hybrid DFT (HSE06) gives a monoclinic Pb2CdO2Cl2(20-3) slab (space group C2/m) (outermost layer Cl, subsurface O, from the bulk band edges) a surface electron affinity of 3.46 eV.